1. Cu2Mg2Y (I4/mmm, #139): r²SCAN reflectance (450 nm) 57 %, reflectance (550 nm) 65 %, reflectance (633 nm) 66 %, reflectance (650 nm) 67 %